Simulation summary

Formula, Space group, Functional, C_abs/V of a small sphere in water (400–700 nm) [μm²/μm³], C_abs/V of a small sphere in water (700–1350 nm) [μm²/μm³]
MgHf6In, "P4/mmm, tetragonal", r²SCAN, 16, 4.1
Sc4RhPt3, "P4/mmm, tetragonal", r²SCAN, 30, 5.7
LaMgAuSi2, "I-4m2, tetragonal", r²SCAN, 12, 5.6
Sr4AgZn3, Pmm2, r²SCAN, 47, 5.3
Ba4Au3Bi, "I4/mmm, tetragonal", r²SCAN, 26, 7.0
Ba2NiPd3Sn4, "P-4m2, tetragonal", r²SCAN, 31, 5.7
RhPtCuGa, "F-43m, cubic", r²SCAN, 16, 5.6
Ba2ZnGa3Al4, P-4m2, r²SCAN, 10, 5.5
Sr2Ag2Zn3, "C2/m, monoclinic", r²SCAN, 32, 4.8
monostrontium ruthenate, "R-3c, rhombohedral", r²SCAN, 12, 19
PdPtCuZn, "F-43m, cubic", r²SCAN, 19, 5.1
La4Pt2Au, "I41/amd, tetragonal", r²SCAN, 32, 4.6
ErCuIn, P-62m, r²SCAN, 17, 4.8
Ca2Ir4PtB4, "Fmmm, orthorhombic", r²SCAN, 16, 3.2
FeCo2Pt, I-4m2, r²SCAN, 12, 4.6
Ba2Sn3Sb, Fmmm, r²SCAN, 16, 10